the InP(100)–WC interface was studied in r2SCAN meta-GGA, where its interfacial energy σ equals 2.18 J/m2. Within r2SCAN meta-GGA, BiCs2SbS4 [No. 156] (superlattice with 3/3 periodicity) is found to have an E_form of -0.83 eV/atom. BiCu3O8Se2Cl francisite was studied in r²SCAN+SOC, where its total spin magnetisation (μ₀M_spin) equals 0.16 T. Be3Sr3SbAs2H3 [No. 146] was studied in PET-OMAD-S (machine-learned potential), where its E_form equals -0.71 eV/atom. SrAg2Zn2 [P4/nmm] was studied in r2SCAN meta-GGA, where its unscreened Drude plasma energy equals 5.61 eV, its lowest principal unscreened plasma frequency equals 4.67 eV, its energy of the lowest-lying plasmon equals 8.78 eV, its LSPR quality factor −ε′/ε″ (λ = 633 nm) equals 1.5, its solar absorptance at zero transmittance equals 21 % and its fraction of daylight transmitted by a 10-nm-thick film equals 34 %. PdTa [No. 123] was studied in RPA@r²SCAN, where its E_form equals -0.31 eV/atom. Within r2SCAN meta-GGA, silver permanganate (AgMnO4) [No. 14] is found to have a m* of holes at 4° from the a-axis of 0.89 mₑ, a hole effective mass along the b axis of 2.7 mₑ and a hole effective mass at 4° from the normal to the ab plane of 8.0 mₑ. HoNaP2O7 [No. 14] was studied in r2SCAN meta-GGA (remark: without LO-TO splitting), where its top zone-centre optical mode equals 1220 cm^-1. Mn on Y's site in YVO4 [I41/amd] (in the growth that favours it most) was studied in r²SCAN with HSE06 band edges (remark: further charges may be stable), where its ΔE_f(q = +2) with the Fermi energy at the VBM equals -0.41 eV, its ΔE_f(q = +1) with the Fermi energy at the VBM equals 0.27 eV and its ΔE_f(q = -1) with the Fermi energy at the VBM equals 3.69 eV. ZrPtAl [P-62c] was studied in r2SCAN meta-GGA, where its TCR at 300 K equals 0.36 % per K, its specific electrical resistance at 77 K equals 37 μΩ cm, its 300 K resistivity of a 8 nm line along the most conductive of the three axes equals 99 μΩ cm, its current-weighted average electron MFP ⟨ℓ⟩ at 300 K equals 1.5 nm, its Drude relaxation time at 300 K equals 5.2 fs and its Wiedemann–Franz electronic thermal conductivity at 300 K equals 3.5 W/m·K. PdEu [No. 63] was studied in r2SCAN meta-GGA, where its shear modulus equals 23.3 GPa, its Young's modulus E equals 61.3 GPa, its Poisson's ratio σ equals 0.31, its crystal density equals 8.64 g/cc, its K equals 54.7 GPa and its Ranganathan–Ostoja-Starzewski anisotropy index equals 0.41. Within HSE06 hybrid DFT, the Zn–Mg complex (Zn_Ga–Mg_Ga) in cubic gallium phosphide is found to have a pairing energy (energy released on pairing) for Mg_Ga^-1 + Zn_Ga^-1 + h⁺ -> (Mg_Ga-Zn_Ga)^-1 of 0.04 eV and a pairing energy (energy released on pairing) for Mg_Ga^-1 + Zn_Ga^-1 -> (Mg_Ga-Zn_Ga)^-2 of -0.35 eV. Cu7Mn [No. 225] was studied in r2SCAN meta-GGA, where its crystal density equals 8.72 g/cc, its signed distance to the hull of all other phases (positive above) equals 37 meV atom⁻¹, its cohesive energy (E_coh) equals 3.80 eV/atom and its D(E_F) equals 0.33 per eV per atom. Within r2SCAN meta-GGA, Mg8Ga [I4/mmm] is found to have a crystal density of 2.26 g/cc, a signed distance to the hull of all other phases (positive above) of 35 meV atom⁻¹, a cohesive energy (E_coh) of 1.86 eV/atom and a D(E_F) of 0.35 per eV per atom. Within r²SCAN+rVV10, MnCaBaSe3 [No. 63] (remark: without LO-TO splitting) is found to have a top zone-centre optical mode of 258 cm^-1. Within r²SCAN+rVV10, CaIn2As [Amm2] is found to have a λ_dip (reflectance) of 620 nm and a reflectance at the dip minimum of 48 %.